First-principles data

Crystal	Symmetry	Theory	Unit cell volume [Å³]	Number of atoms in the cell
CsAuAs	Cmce	r2SCAN+rVV10	767.0	24